## trigonal C6Ga3Hf9InSbZr (space group No. 156)
r²SCAN results
weighted surface energy of the Wulff shape: 0.75 J m⁻²
Wulff area fraction of the main facet family: 72 %
ECS flatness: 4.81
elongation of the equilibrium crystal shape: 1
Wulff crystal sphericity: 0.61
formation energy of a 5 nm nanoparticle: -0.704 eV per atom

## tetragonal SeTe (space group No. 129)
r²SCAN+rVV10 results
transparency bandwidth above the lowest plasmon energy: 0.02 eV
spectral width of the hyperbolic region: 0.98 eV
CIELAB chroma C*_ab: 8
perceptual lightness L*: 84
CIELAB red–green component: 5
CIE b*: -6

## trigonal BaMnO6Te (space group No. 149)
r²SCAN+U results
Mn quadrupolar coupling constant C_Q (absolute value): 8.44 MHz
highest Mn NQR frequency: 2.53 MHz
V_zz at the Te nucleus: 2.81 ×10²¹ V/m²
EFG asymmetry parameter η at the Te site: 0.03
V_zz at the O nucleus: 9.15 ×10²¹ V/m²
EFG asymmetry parameter η at the O site: 0.94

## tetragonal cobalt gallate (space group No. 91)
r²SCAN+U results
2p orbital population per O atom (occupied states): 5.0
occupied O 2p band centre relative to the VBM: -3.61 eV

## monoclinic CrCs3O4 (space group No. 5)
r²SCAN with spin–orbit coupling results
μ₀M_spin: 0.06 T

## tetragonal cadmium titanate (space group No. 140)
TPSS results
remark: doubtful: it includes the strain energy of another functional's geometry
E_form: -2.24 eV per atom
measured: CdTiO3 (phase not stated): formation enthalpy = -1231.8 kJ/mol (298 K)

## tetragonal InLuYZn (space group No. 119)
r²SCAN results
DOS near E_F (about ±0.4 eV): 0.584 states/eV per atom
frequency of the highest optical mode at Γ in the computed cell: 184.8 cm^-1
enthalpy of mixing ΔH_mix from the Fm-3m end members Y2ZnIn and Lu2ZnIn: 3.683 meV atom⁻¹

## rock-salt yttrium nitride
HSE results
net magnetization: 0.00 μB/atom